Simulation summary

[r²SCAN+rVV10] P6_3/mmc K3Sb (10-10) covered by P6_222 NbSi2 (0001) (remark: this method failed a lab check: work of separation): work of interfacial separation = 0.79 J m-2
[r²SCAN+rVV10] Fddd Sc2Se3 (111) covered by Pm-3m RuAl (100) (remark: this method failed a lab check: work of separation): work of interfacial separation = 2.52 J m-2
[r²SCAN+rVV10] Pnma InSbS3 (001) covered by P4_2/mnm MoO2 (100) (remark: this method failed a lab check: work of separation): work of interfacial separation = 0.21 J m-2
[r²SCAN+rVV10] C2/c YNbO4 (22-1) covered by Cmcm La3TaO7 (110): work of interfacial separation = 1.54 J m-2, minimum distance across the interface d_min = 2.28 angstrom, dipole-induced potential shift at the interface = -1.23 eV
[r²SCAN+rVV10] P-1 HfZrO4(110) [baddeleyite (110)] on P21/c ZrO2(110): work of interfacial separation = 3.47 J m-2, minimum distance across the interface d_min = 2.05 angstrom, dipole-induced potential shift at the interface = 0.05 eV
[r²SCAN+rVV10] P-6m2 WC(11-20) on C2/c Pd5B2(100): work of interfacial separation = 4.45 J m-2, minimum distance across the interface d_min = 2.00 angstrom
[r²SCAN+rVV10] Fd-3m ZnAl2O4 (110) covered by F-43m CuBr (110): work of interfacial separation = 0.766 J m-2, minimum distance across the interface d_min = 1.91 angstrom, dipole-induced potential shift at the interface = 0.136 eV
[r²SCAN+rVV10] Pmmn Cu3Sn(001) on P4/nmm ThOTe(001) (remark: this method failed a lab check: work of separation): work of interfacial separation = 0.39 J m-2
[r²SCAN+rVV10] P6_3/mmc Ru (10-11) covered by P6_3/m Ti3Se4 (10-10), fit 2: work of interfacial separation = 2.49 J m-2, minimum distance across the interface d_min = 2.35 angstrom, junction contact potential = -1.42 eV
[r²SCAN+rVV10] I-42d CdSiAs2(101) on Pm-3m BaSnO3(110): work of interfacial separation = 0.738 J m-2, minimum distance across the interface d_min = 2.21 angstrom, dipole-induced potential shift at the interface = 0.0798 eV
[r²SCAN+rVV10] I4_1/a HfGeO4 (001) covered by Pnma GeS (001): work of interfacial separation = 0.399 J m-2, minimum distance across the interface d_min = 2.75 angstrom, dipole-induced potential shift at the interface = -0.590 eV
[r²SCAN+rVV10] Pm-3m LaAlO3 (110) covered by P4_2/n Nb3Si (110) (remark: this method failed a lab check: work of separation): work of interfacial separation = 2.38 J m-2
[r²SCAN+rVV10] F-43m CdS (110) covered by R-3m RbNdS2 (10-14): work of interfacial separation = 0.67 J m-2, minimum distance across the interface d_min = 2.61 angstrom, dipole-induced potential shift at the interface = -1.62 eV
[r²SCAN+rVV10] TiN(001) on ZrO2(210) (polar orthorhombic hafnia structure) (remark: this method failed a lab check: a work of adhesion's change between two substrates): work of separation (WoS) = 1.17 J m-2, Wad (capped at 2γ_metal) = 1.17 J m-2, Young contact angle θY = 110 degrees
[r²SCAN+rVV10] R-3c GaBO3 (10-11) covered by F-43m GaN (110): work of interfacial separation = 1.71 J m-2, minimum distance across the interface d_min = 1.56 angstrom, dipole-induced potential shift at the interface = -0.38 eV
[r²SCAN+rVV10] F-43m ZrCoBi (110) covered by F-43m AlSb (110): work of interfacial separation = 2.10 J m-2, minimum distance across the interface d_min = 2.55 angstrom, dipole-induced potential shift at the interface = 0.21 eV
[r²SCAN+rVV10] Ga(010) on BeO(11−20) (wurtzite structure) (remark: this method failed a lab check: a work of adhesion's change between two substrates): work of separation (WoS) = 0.36 J m-2, Wad (capped at 2γ_metal) = 0.36 J m-2, Young contact angle θY = 137 degrees
[r²SCAN+rVV10] R-3m B6O (0001) covered by P6_3/mmc Tl (0001) (remark: this method failed a lab check: work of separation): work of interfacial separation = 1.84 J m-2
[r²SCAN+rVV10] Fm-3m Ni(100) on I4/mmm Ca4Sb2O(001) (remark: this method failed a lab check: work of separation): work of interfacial separation = 1.85 J m-2
[r²SCAN+rVV10] R3m GeTe (11-20) covered by P6_3/mmc Re (0001) (remark: this method failed a lab check: work of separation): work of interfacial separation = 2.53 J m-2
[r²SCAN+rVV10] Cmcm HfGe2 (010) covered by Fm-3m TiN (100): work of interfacial separation = 1.67 J m-2, minimum distance across the interface d_min = 2.13 angstrom, junction contact potential = -1.06 eV
[r²SCAN+rVV10] Im-3m Mo (100) covered by Fm-3m TaC (100): work of interfacial separation = 5.76 J m-2, minimum distance across the interface d_min = 2.08 angstrom, junction contact potential = -0.25 eV
[r²SCAN+rVV10] Ccce AuSn4 (001) covered by Fm-3m CoSi2 (111): work of interfacial separation = 1.76 J m-2, minimum distance across the interface d_min = 2.57 angstrom, junction contact potential = 0.84 eV
[r²SCAN+rVV10] Pm-3m KMgF3(100) on I4/mmm La2O2Te(101), fit 2: work of interfacial separation = 1.01 J m-2, minimum distance across the interface d_min = 2.04 angstrom, dipole-induced potential shift at the interface = 0.900 eV